Simulation summary

[rev-vdW-DF2] AlSbTe₃ in P3̄m1: interlayer sliding barrier (at the harder gap if there are two) = 3.43 meV/Å²